First-principles data

| formula | symmetry | system | functional | result |
|---|---|---|---|---|
| CoWF6 | R-3, No. 148 | - | r²SCAN | lowest optical phonon at the zone centre (negative if imaginary) -181.9 cm⁻¹ |
| Al5N2As2Sb | R3m, No. 160 | - | r²SCAN | lowest optical phonon at the zone centre (negative if imaginary) 46.69 cm⁻¹ |
| LiHgBr3 | C2/m, No. 12 | ε_biax = +1% in the (001) plane | HSE06+D3(BJ) | lowest optical phonon at the zone centre (negative if imaginary) 16.50 cm⁻¹ |
| 2H delafossite YCuO2 | - | - | GGA-PBEsol | lowest optical phonon at the zone centre (negative if imaginary) 36.12 cm⁻¹; mean lattice thermal conductivity at 300 K 16.97 W/(m K); lattice thermal conductivity across the c axis at 300 K 15.59 W/(m K); lattice thermal conductivity along the c axis at 300 K 19.74 W/(m K); mean lattice thermal conductivity at 300 K with a single isotope of each element 17.22 W/(m K) |
| Cd4Pt2InAl | P-6m2, No. 187 | - | GGA-PBEsol | lowest optical phonon at the zone centre (negative if imaginary) 50.58 cm⁻¹ |
| Al5C3N | P63mc, No. 186 | ε_biax = -3% in the (10-10) plane | GGA-PBEsol | lowest optical phonon at the zone centre (negative if imaginary) 80.39 cm⁻¹ |
| Sc2CoIn | P4/mmm, No. 123 | ε_biax = -1.5% in the (100) plane | PET-OMat-S (machine-learned potential) | lowest optical phonon at the zone centre (negative if imaginary) 108.8 cm⁻¹ |
| Ba2Y2LiAg3 | I4mm, No. 107 | - | GGA-PBEsol | lowest optical phonon at the zone centre (negative if imaginary) 45.86 cm⁻¹ |